Computed values

| formula | space group | method | unit cell volume (Z = 6) [Å³] |
|---|---|---|---|
| monoclinic CuMo₂O₇ | P2/c | HSE06 | 954.6 |